r2SCAN shifted to the HSE06 gap gives NaCd2AlS4 [I-42m] a static refractive index n(0) of 2.13, a high-frequency dielectric constant of 4.53, a refractive index at 589 nm of 2.22, a Δn (long-wavelength limit) of 0.027, a birefringence Δn at 589 nm of 0.024 and a reciprocal dispersive power of 16.